At the vdW-DF2 level, C14 Os<sub>2</sub>Y (space group P6<sub>3</sub>/mmc, hexagonal) shows a unit cell volume (Z = 4) of 232.6 Å³ and a volume per atom of 19.38 Å³. At the PBEsol level, rhombohedral CuK<sub>5</sub>Sb<sub>2</sub> (space group R-3m, rhombohedral) shows a unit cell volume (hexagonal axes) of 838.7 Å³, a number of formula units Z of 3 and a volume per atom of 34.95 Å³. At the r²SCAN level, hexagonal Ti<sub>4</sub>AlN<sub>3</sub> (space group P6<sub>3</sub>/mmc, hexagonal) shows a unit cell volume of 180.0 Å³ and a number of formula units Z of 2. According to PBEsol, orthorhombic TiLuB<sub>4</sub> (space group Immm, orthorhombic) has a unit cell volume of 115.3 Å³ and a number of atoms in the cell of 12. According to vdW-DF2, monoclinic In<sub>2</sub>Li<sub>2</sub>GeSe<sub>6</sub> (space group Cc, monoclinic) has a unit cell volume of 1277 Å³ and a number of formula units Z of 4. At the MACE-MPA-0 (machine-learned potential) level, hexagonal GaSc<sub>4</sub>C<sub>2</sub>Sb (space group P-6m2, hexagonal) shows a unit cell volume (8 atoms) of 141.8 Å³ and a volume per atom of 17.73 Å³. According to r²SCAN, La2PtO5 (space group P21/c) has a unit cell volume (32 atoms) of 432.6 Å³. At the r2SCAN+rVV10 level, monoclinic AlGa<sub>11</sub>O<sub>18</sub> (space group Cm, monoclinic) shows a unit cell volume (60 atoms) of 620.4 Å³. According to HSEsol, AgBiSn2Se4 (space group R3m) has a unit cell volume (hexagonal axes, 24 atoms) of 607.7 Å³. At the HSE06+D3 level, monoclinic AlIn<sub>11</sub>Y<sub>12</sub>S<sub>36</sub> (space group Pm, monoclinic) shows a unit cell volume (60 atoms) of 1556 Å³. According to r2SCAN+SOC, orthorhombic ZnMg<sub>2</sub>SSe<sub>2</sub> (space group Imm2, orthorhombic) has a unit cell volume (12 atoms) of 286.2 Å³. According to PET-OMat-S+D3(BJ) (machine-learned potential), monoclinic Bi<sub>4</sub>Sb<sub>2</sub>S<sub>9</sub> (space group Cm, monoclinic) has a unit cell volume of 749.9 Å³ and a number of atoms in the cell of 30.